Computed values

| Compound | Symmetry | System | Functional | Remark | Result |
|---|---|---|---|---|---|
| CoSn4 | P4/nbm | (101) facet, 8.3 Å thick | HSE | - | density of electronic states g(E) within roughly 0.2 eV on either side of the Fermi level 0.378 states/eV per atom |
| Mg13In16 | I-43m | - | r²SCAN | - | formation energy per atom -0.07 eV/atom |
| Ca4O(PO4)2 | P21 | (100) surface, ending in Ca over CaO, 2 O and O | r²SCAN | - | surface relaxation Δz of the outer Ca atoms (relative to the slab center, outward positive) -0.18 Å |
| fcc Cu(110)/cubic ZnSe2(110) interface | - | - | r2SCAN+rVV10 | this method failed a lab check: work of separation | work of separation 1.95 J/m² |
| Tl2BaSnTe4 | I-42m | - | r2SCAN+rVV10 | - | CBM effective mass 0.73 m0 |
| GeMg4O5 | I4/mmm | external pressure of 20 GPa | HLE17 | doubtful | real refractive index (589 nm) 2.106; k at 589 nm 0.377 |
| CdZnTeSe | Cc | (010) surface, ending in ZnSe over CdTe | r2SCAN+rVV10 | - | surface formation energy 0.45 J/m² |
| La2Ru3 | Fdd2 | - | r²SCAN | - | ⟨ε_2^inter⟩ (800–2500 nm) 46 |